DFT results

OZr2 (P-3m1, #164)
functional: DFT (r2SCAN)
entropy at 298.15 K: 78.87 J/(mol K)

Cl6CuLi3 (R3, #146)
functional: PBEsol+DMFT
γ_el: 62.48 mJ/(mol K²)

Al3Ti2 (Fdd2, #43)
functional: DFT (r2SCAN)
E above hull: 44 meV per atom
E_coh: 4.45 eV atom⁻¹
Fermi-level density of states: 0.50 per eV per atom
bare electronic specific heat coefficient γ: 5.85 mJ/(mol K²)
volumetric mass density: 3.67 g/cc

Al7Ru (P4/mmm, #123)
functional: PET-OMAD-S (machine-learned potential)
lowest Γ-point phonon frequency excluding acoustic modes (imaginary reported as negative): 89.65 cm-1
orientation-averaged linear thermal expansion coefficient α_L(300 K): 16.38 ×10⁻⁶ K⁻¹
Gruneisen gamma at 300 K: 2.040
Cp (300 K): 185.76 J/(mol K)
entropy at 298.15 K: 217.44 J/(mol K)

AgSe4Sr2Y (P2/m, #10)
functional: r2SCAN+rVV10
phonon entropy at 50 K: 62.4 J/(mol K)
phonon entropy at 100 K: 150.4 J/(mol K)
phonon entropy at 200 K: 271.2 J/(mol K)
phonon entropy at 298 K: 347.2 J/(mol K)
phonon entropy at 600 K: 484.8 J/(mol K)
phonon entropy at 1000 K: 586.4 J/(mol K)

Ga3La6Ru (P21/c, #14)
functional: DFT (r2SCAN)
E above hull: 101 meV per atom
E_coh: 4.27 eV atom⁻¹
Fermi-level density of states: 0.72 per eV per atom
bare electronic specific heat coefficient γ: 17.0 mJ/(mol K²)
volumetric mass density: 6.62 g/cc

Ca5Ga2N4 (Cmce, #64)
functional: DFT (r2SCAN)
phonon entropy at 50 K: 16 J/(mol K)
phonon entropy at 100 K: 67 J/(mol K)
phonon entropy at 200 K: 176 J/(mol K)
phonon entropy at 298 K: 263 J/(mol K)
phonon entropy at 600 K: 438 J/(mol K)
phonon entropy at 1000 K: 574 J/(mol K)

InPd9Zn2 (P4/mmm, #123)
functional: DFT (r2SCAN)
E above hull: 50 meV per atom
E_coh: 3.88 eV atom⁻¹
Fermi-level density of states: 0.93 per eV per atom
bare electronic specific heat coefficient γ: 26.3 mJ/(mol K²)
volumetric mass density: 11.09 g/cc

Cl2FeH2O2Yb (Cm, #8)
functional: r2SCAN+U+rVV10
E above hull: 105 meV per atom
Fermi-level density of states: 0.60 per eV per atom
bare electronic specific heat coefficient γ: 11.36 mJ/(mol K²)
volumetric mass density: 4.86 g/cc
formation energy E_f calculated with spin–orbit coupling (SOC): -1.743 eV atom⁻¹

CuZn2GaS4 (I-42m)
functional: r2SCAN, quasi-harmonic to first order, at constant pressure, with the electrons' part, if any
heat capacity at constant pressure at 300 K (r2SCAN): 180.8 J/(mol K)

cotunnite-type CaH2
functional: DFT (r2SCAN)
lowest Γ-point phonon frequency excluding acoustic modes (imaginary reported as negative): 121.4 cm-1
orientation-averaged linear thermal expansion coefficient α_L(300 K): 14.72 ×10⁻⁶ K⁻¹
Gruneisen gamma at 300 K: 1.225
Cp (300 K): 38.37 J/(mol K)
entropy at 298.15 K: 35.10 J/(mol K)
measured: heat capacity 41 J/(mol K) (single crystal, 298 K), standard entropy 41.4 J/(mol K) (single crystal, 298 K)

CuHf2LaN4 (Cmcm, #63)
functional: DFT (r2SCAN)
phonon entropy at 50 K: 15.2 J/(mol K)
phonon entropy at 100 K: 53.6 J/(mol K)
phonon entropy at 200 K: 127.2 J/(mol K)
phonon entropy at 298 K: 185.6 J/(mol K)
phonon entropy at 600 K: 309.6 J/(mol K)
phonon entropy at 1000 K: 407.2 J/(mol K)

Cu2Se2SiTe2Zn (C2, #5)
functional: DFT (r2SCAN)
heat capacity at 50 K and constant volume: 72.0 J/(mol K)
heat capacity at 100 K and constant volume: 133.6 J/(mol K)
heat capacity at 200 K and constant volume: 175.2 J/(mol K)
heat capacity at 298 K and constant volume: 188.0 J/(mol K)
heat capacity at 600 K and constant volume: 196.8 J/(mol K)
heat capacity at 1000 K and constant volume: 198.4 J/(mol K)

C2K2MgO6 (R-3m, #166)
functional: DFT (r2SCAN)
heat capacity at 50 K and constant volume: 33 J/(mol K)
heat capacity at 100 K and constant volume: 94 J/(mol K)
heat capacity at 200 K and constant volume: 152 J/(mol K)
heat capacity at 298 K and constant volume: 183 J/(mol K)
heat capacity at 600 K and constant volume: 232 J/(mol K)
heat capacity at 1000 K and constant volume: 255 J/(mol K)

Yb2Ni12P7 (P-6)
functional: DFT (r2SCAN)
E above hull: 0.0 meV per atom
E_coh: 4.76 eV atom⁻¹
Fermi-level density of states: 0.76 per eV per atom
bare electronic specific heat coefficient γ: 37.4 mJ/(mol K²)
volumetric mass density: 8.29 g/cc
formation energy E_f calculated with spin–orbit coupling (SOC): -0.784 eV atom⁻¹
measured: Sommerfeld coefficient 399 mJ/(mol K²) (Zr2Fe12P7 type, heavy-fermion compound)

D03 Ta3W
functional: DFT (r2SCAN)
C_p(300 K): 100.0 J/(mol K)
specific heat c at T = 300 K: 0.138 J/g·K
electronic contribution to the heat capacity: 2.8 J/(mol K)

EuLuPd2 (P4/mmm, #123)
functional: DFT (r2SCAN)
E above hull: 6 meV per atom
E_coh: 4.50 eV atom⁻¹
Fermi-level density of states: 0.56 per eV per atom
bare electronic specific heat coefficient γ: 5.32 mJ/(mol K²)
volumetric mass density: 10.31 g/cc

Cu3Au-type Ir3Sc
functional: DFT (r2SCAN)
heat capacity at 50 K and constant volume: 34.4 J/(mol K)
heat capacity at 100 K and constant volume: 68.8 J/(mol K)
heat capacity at 200 K and constant volume: 89.6 J/(mol K)
heat capacity at 298 K and constant volume: 94.8 J/(mol K)
heat capacity at 600 K and constant volume: 98.4 J/(mol K)
heat capacity at 1000 K and constant volume: 99.2 J/(mol K)

HfMn3NbTi (I4/mmm, #139)
functional: PBEsol+DMFT
γ_el: 25.140 mJ/(mol K²)

Nb3MnB7 (Cmcm)
functional: DFT (r2SCAN)
E above hull: 28 meV per atom
E_coh: 6.67 eV atom⁻¹
Fermi-level density of states: 0.27 per eV per atom
bare electronic specific heat coefficient γ: 7.0 mJ/(mol K²)
volumetric mass density: 6.77 g/cc

Mo3ReSe8 (P-6m2, #187)
functional: PBEsol+DMFT
γ_el: 13.36 mJ/(mol K²)

MgS4Zn3 (P-43m, #215)
functional: DFT (r2SCAN)
phonon entropy at 50 K: 21.6 J/(mol K)
phonon entropy at 100 K: 68.8 J/(mol K)
phonon entropy at 200 K: 159.2 J/(mol K)
phonon entropy at 298 K: 226.4 J/(mol K)
phonon entropy at 600 K: 357.6 J/(mol K)
phonon entropy at 1000 K: 457.6 J/(mol K)

MgNiPd2 (P4/mmm, #123)
functional: DFT (r2SCAN)
E above hull: 94 meV per atom
E_coh: 3.99 eV atom⁻¹
Fermi-level density of states: 0.42 per eV per atom
bare electronic specific heat coefficient γ: 4.00 mJ/(mol K²)
volumetric mass density: 8.76 g/cc

LaRh2Ga9 (P6/mmm)
functional: DFT (r2SCAN)
E above hull: 97 meV per atom
E_coh: 3.82 eV atom⁻¹
Fermi-level density of states: 0.41 per eV per atom
bare electronic specific heat coefficient γ: 11.8 mJ/(mol K²)
volumetric mass density: 7.41 g/cc